With DFT-r2SCAN, we obtain for Nb14PtSn [Cmmm] a V_zz(Sn) of -2.25 ×10²¹ V/m² and an EFG asymmetry parameter η at the Sn site of 0.78.
Calculations on La2RhGa7 [P-4m2] with DFT-r2SCAN yield a V_zz(La) of -3.91 ×10²¹ V/m², an EFG asymmetry parameter η at the La site of 0.20, a magnitude of the La quadrupole coupling constant of 19.5 MHz, a highest La NQR frequency of 4.16 MHz, a V_zz(Rh) of -3.32 ×10²¹ V/m² and an EFG asymmetry parameter η at the Rh site of 0.00.
With r²SCAN+rVV10, we obtain for PdPtTe3 [R-3] a V_zz(Te) of -28.6 ×10²¹ V/m² and an EFG asymmetry parameter η at the Te site of 0.13.
With DFT-r2SCAN, we obtain for Ca2LaAg3 [Cmmm] a V_zz(Ca) of -0.01 ×10²¹ V/m², a V_zz(La) of 4.34 ×10²¹ V/m², an EFG asymmetry parameter η at the La site of 0.34, a magnitude of the La quadrupole coupling constant of 21.6 MHz and a highest La NQR frequency of 4.58 MHz.
Calculations on Cr2TiS4 [Cm] with DFT-r2SCAN yield a V_zz(Ti) of -1.85 ×10²¹ V/m², an EFG asymmetry parameter η at the Ti site of 0.98, a magnitude of the Ti quadrupole coupling constant of 11.1 MHz and a highest Ti NQR frequency of 2.12 MHz.
Calculations on Ra2ZnBi2 [Ibam] with r²SCAN+rVV10 yield a V_zz(Bi) of -33.7 ×10²¹ V/m², an EFG asymmetry parameter η at the Bi site of 0.13, a magnitude of the Bi quadrupole coupling constant of 344 MHz and a highest Bi NQR frequency of 57.3 MHz.
Calculations on CuMg9O10 [C2/m] with DFT-r2SCAN yield a V_zz(Cu) of 24.5 ×10²¹ V/m², an EFG asymmetry parameter η at the Cu site of 0.12, a magnitude of the Cu quadrupole coupling constant of 131 MHz and a highest Cu NQR frequency of 65.4 MHz.
Calculations on NaLiGe4O9 [Pca2_1] with DFT-r2SCAN yield a V_zz(Na) of 1.48 ×10²¹ V/m², an EFG asymmetry parameter η at the Na site of 0.19, a magnitude of the Na quadrupole coupling constant of 3.71 MHz, a highest Na NQR frequency of 1.87 MHz, a V_zz(Li) of -0.23 ×10²¹ V/m² and an EFG asymmetry parameter η at the Li site of 0.80.
Calculations on SmTiGe [P4/nmm] with DFT-r2SCAN yield a V_zz(Ti) of -0.51 ×10²¹ V/m², an EFG asymmetry parameter η at the Ti site of 0.00, a magnitude of the Ti quadrupole coupling constant of 3.05 MHz, a highest Ti NQR frequency of 0.654 MHz, a V_zz(Ge) of 2.05 ×10²¹ V/m² and an EFG asymmetry parameter η at the Ge site of 0.00.
With r²SCAN+rVV10, we obtain for BaAu2GeTe2Se2 [C2] a V_zz(Ba) of -4.60 ×10²¹ V/m², an EFG asymmetry parameter η at the Ba site of 0.79, a magnitude of the Ba quadrupole coupling constant of 26.3 MHz, a highest Ba NQR frequency of 14.4 MHz, a V_zz(Ge) of -0.97 ×10²¹ V/m² and an EFG asymmetry parameter η at the Ge site of 0.93.
Calculations on BaCaF [P4/nmm] with r²SCAN+rVV10 yield a V_zz(Ba) of -13.2 ×10²¹ V/m², an EFG asymmetry parameter η at the Ba site of 0.00, a magnitude of the Ba quadrupole coupling constant of 75.5 MHz, a highest Ba NQR frequency of 37.7 MHz, a V_zz(Ca) of -1.40 ×10²¹ V/m² and an EFG asymmetry parameter η at the Ca site of 0.00.
Calculations on CsSrVO4 [P2_1/m] with DFT-r2SCAN yield a V_zz(Cs) of 4.69 ×10²¹ V/m², an EFG asymmetry parameter η at the Cs site of 0.68, a magnitude of the Cs quadrupole coupling constant of 0.389 MHz, a highest Cs NQR frequency of 0.079 MHz, a V_zz(Sr) of 4.21 ×10²¹ V/m² and an EFG asymmetry parameter η at the Sr site of 0.41.
With DFT-r2SCAN, we obtain for Cu4InGa [C2/m] a V_zz(In) of -16.1 ×10²¹ V/m², an EFG asymmetry parameter η at the In site of 0.75, a magnitude of the In quadrupole coupling constant of 300 MHz, a highest In NQR frequency of 47.7 MHz, a V_zz(Ga) of -10.3 ×10²¹ V/m² and an EFG asymmetry parameter η at the Ga site of 0.86.
Calculations on Ba3LaBi2O9 [P-3m1] with DFT-r2SCAN yield a V_zz(La) of -7.11 ×10²¹ V/m², an EFG asymmetry parameter η at the La site of 0.00, a magnitude of the La quadrupole coupling constant of 35.4 MHz, a highest La NQR frequency of 7.59 MHz, a V_zz(Bi) of -4.70 ×10²¹ V/m² and an EFG asymmetry parameter η at the Bi site of 0.00.
With DFT-r2SCAN, we obtain for MoFe2Pt5 [Pbam] a V_zz(Mo) of 2.82 ×10²¹ V/m², an EFG asymmetry parameter η at the Mo site of 0.81, a magnitude of the Mo quadrupole coupling constant of 1.50 MHz, a highest Mo NQR frequency of 0.410 MHz, a V_zz(Fe) of 2.84 ×10²¹ V/m² and an EFG asymmetry parameter η at the Fe site of 0.03.
With DFT-r2SCAN, we obtain for Ni3Cu [P-6m2] a V_zz(Cu) of -0.66 ×10²¹ V/m², an EFG asymmetry parameter η at the Cu site of 0.00, a magnitude of the Cu quadrupole coupling constant of 3.52 MHz and a highest Cu NQR frequency of 1.76 MHz.
With r²SCAN+U+rVV10, we obtain for AgMnScBr6 [P-31c] a V_zz(Sc) of 0.04 ×10²¹ V/m², an EFG asymmetry parameter η at the Sc site of 0.02, a magnitude of the Sc quadrupole coupling constant of 0.215 MHz, a highest Sc NQR frequency of 0.046 MHz, a V_zz(Br) of -17.0 ×10²¹ V/m² and an EFG asymmetry parameter η at the Br site of 0.45.
Calculations on LaSn5 [Immm] with DFT-r2SCAN yield a V_zz(La) of 5.93 ×10²¹ V/m², an EFG asymmetry parameter η at the La site of 0.66, a magnitude of the La quadrupole coupling constant of 29.6 MHz and a highest La NQR frequency of 6.05 MHz.
With DFT-r2SCAN, we obtain for YFe4Sb12 [Im-3] a V_zz(Y) of 0.00 ×10²¹ V/m², a V_zz(Fe) of 5.42 ×10²¹ V/m², an EFG asymmetry parameter η at the Fe site of 0.00, a V_zz(Sb) of -17.7 ×10²¹ V/m², an EFG asymmetry parameter η at the Sb site of 0.46 and a magnitude of the Sb quadrupole coupling constant of 233 MHz.
Calculations on CaPd2SiAs [I4mm] with DFT-r2SCAN yield a V_zz(Ca) of -0.18 ×10²¹ V/m², an EFG asymmetry parameter η at the Ca site of 0.00, a magnitude of the Ca quadrupole coupling constant of 0.173 MHz, a highest Ca NQR frequency of 0.037 MHz, a V_zz(Si) of 1.33 ×10²¹ V/m² and an EFG asymmetry parameter η at the Si site of 0.00.
With r²SCAN+rVV10, we obtain for CsNaThI6 [P-31c] a V_zz(I) of 11.8 ×10²¹ V/m², an EFG asymmetry parameter η at the I site of 0.21, a magnitude of the I quadrupole coupling constant of 197 MHz and a highest I NQR frequency of 58.6 MHz.
With r²SCAN+rVV10, we obtain for BaPdCl6 [C2/c] a V_zz(Ba) of -2.85 ×10²¹ V/m², an EFG asymmetry parameter η at the Ba site of 0.10, a magnitude of the Ba quadrupole coupling constant of 16.3 MHz and a highest Ba NQR frequency of 8.16 MHz.
With DFT-r2SCAN, we obtain for Mg2Zn15Ga2 [R-3m] a V_zz(Mg) of 0.89 ×10²¹ V/m², an EFG asymmetry parameter η at the Mg site of 0.00, a magnitude of the Mg quadrupole coupling constant of 4.28 MHz, a highest Mg NQR frequency of 1.28 MHz, a V_zz(Ga) of -6.02 ×10²¹ V/m² and an EFG asymmetry parameter η at the Ga site of 0.00.
With DFT-r2SCAN, we obtain for CaGa2 [P6_3/mmc] a V_zz(Ca) of 0.31 ×10²¹ V/m², an EFG asymmetry parameter η at the Ca site of 0.00, a magnitude of the Ca quadrupole coupling constant of 0.309 MHz, a highest Ca NQR frequency of 0.066 MHz, a V_zz(Ga) of 4.25 ×10²¹ V/m² and an EFG asymmetry parameter η at the Ga site of 0.00.
With DFT-r2SCAN, we obtain for WPt5 [P-62m] a V_zz(W) of 4.31 ×10²¹ V/m² and an EFG asymmetry parameter η at the W site of 0.00.
Calculations on Ca2ZrF8 [I-42m] with DFT-r2SCAN yield a V_zz(Ca) of 2.24 ×10²¹ V/m², an EFG asymmetry parameter η at the Ca site of 0.29, a magnitude of the Ca quadrupole coupling constant of 2.21 MHz, a highest Ca NQR frequency of 0.469 MHz, a V_zz(Zr) of 8.88 ×10²¹ V/m² and an EFG asymmetry parameter η at the Zr site of 0.00.
Calculations on Pb2CoTeO6 [P-1] with r²SCAN+U yield a V_zz(Pb) of 6.49 ×10²¹ V/m², an EFG asymmetry parameter η at the Pb site of 0.68, a V_zz(Co) of 8.25 ×10²¹ V/m², an EFG asymmetry parameter η at the Co site of 0.13, a magnitude of the Co quadrupole coupling constant of 83.8 MHz and a highest Co NQR frequency of 17.9 MHz.
With DFT-r2SCAN, we obtain for LaAu4Cd2 [I4/mmm] a V_zz(La) of -2.15 ×10²¹ V/m², an EFG asymmetry parameter η at the La site of 0.00, a magnitude of the La quadrupole coupling constant of 10.7 MHz, a highest La NQR frequency of 2.29 MHz and an EFG asymmetry parameter η at the Cd site of 0.00.
Calculations on AcScO2S [P4mm] with DFT-r2SCAN yield a V_zz(O) of -2.02 ×10²¹ V/m², an EFG asymmetry parameter η at the O site of 0.51, a magnitude of the O quadrupole coupling constant of 1.25 MHz, a highest O NQR frequency of 0.358 MHz, a V_zz(S) of 1.77 ×10²¹ V/m² and an EFG asymmetry parameter η at the S site of 0.00.
With DFT-r2SCAN, we obtain for Ca19Ag8N7 [Fm-3m] a V_zz(Ag) of -4.61 ×10²¹ V/m² and an EFG asymmetry parameter η at the Ag site of 0.00.
With DFT-r2SCAN, we obtain for Li6Hf2O7 [C2/c] a V_zz(Hf) of -7.30 ×10²¹ V/m², an EFG asymmetry parameter η at the Hf site of 0.08, a magnitude of the Hf quadrupole coupling constant of 594 MHz and a highest Hf NQR frequency of 127 MHz.
With r²SCAN+rVV10, we obtain for BaLaAgSe2S [Cmcm] a V_zz(Ag) of -1.85 ×10²¹ V/m², an EFG asymmetry parameter η at the Ag site of 0.61, a V_zz(Ba) of -2.09 ×10²¹ V/m², an EFG asymmetry parameter η at the Ba site of 0.08, a magnitude of the Ba quadrupole coupling constant of 11.9 MHz and a highest Ba NQR frequency of 5.97 MHz.